Computed values

According to r²SCAN, Y3Ru2Al (#123) has a computed band gap of 0.00 eV.
At the LDA level, Sc4InAl (P-6m2) shows a density of states within about 0.2 eV of the Fermi level of 1.386 states/eV per atom.
At the r2SCAN+rVV10 level, Zr2TeS3 (#12) (temp. 600 K) shows a cubic forces at classical thermal displacements percent of harmonic of 25, a four phonon percent of heat carrying phonons scattering of 12 and a tunnelling percent of conductivity of 8.
At the GGA-PBEsol level, CaAgZnSi2 (#119) (biaxially strained by -1.5% in the (001) plane) shows a lowest optical phonon at the zone centre (negative if imaginary) of 98.33 cm⁻¹.
According to r²SCAN, a dilute C solute on Ge's site in NbGe2 (P6222) has a heat of solution at saturation of 3.94 eV and a change of volume of -6.9 Å³ per solute atom.
At the r²SCAN level, Sr6Ag5Sn (#65) shows an absorption of a small sphere in water (400 to 700 nm) of 35 μm²/μm³ and an absorption of a small sphere in water (700 to 1350 nm) of 7.5 μm²/μm³.
At the r²SCAN level, Fe4Pd5Ag (#123) shows a net moment of 1.43 μB/atom.
At the HSE06 + SOC level, mobile holes (h⁺) in Bi2TiO5 (#62) shows a Seebeck coefficient at 300 K (doping 1e+18 per cm³) of 653 μV/K, a Seebeck coefficient at 300 K (doping 1e+19 per cm³) of 454 μV/K, a Seebeck coefficient at 300 K (doping 1e+20 per cm³) of 257 μV/K and a Seebeck coefficient at 300 K (doping 1e+21 per cm³) of 86 μV/K.
According to r2SCAN shifted to the HSE06 gap, BaTc(PO4)2 (#12) has a refractive index at long wavelengths of 1.79, an electronic permittivity of 3.21, a refractive index at 589 nm of 1.83, a birefringence at long wavelengths of 0.014, a birefringence at 589 nm of 0.023 and a Abbe number of 28.
According to PBEsol+DMFT, CuSnF6 (#87) has a largest lasting moment of a d shell in the paramagnet of 0.965 μB and a largest instantaneous moment of a d shell of 0.986 μB.
According to r2SCAN+rVV10, C36H16F10O2 (P-1) has a nearest neighbours (C–H) of 1.08 Å, a nearest neighbours (C–O) of 1.21 Å, a nearest neighbours (C–F) of 1.32 Å and a nearest neighbours (C–C) of 1.37 Å.
According to r2SCAN+rVV10, CsPbInCl6 (P312) has a computed least direct gap of 4.07 eV and a computed band gap with spin-orbit coupling of 3.82 eV.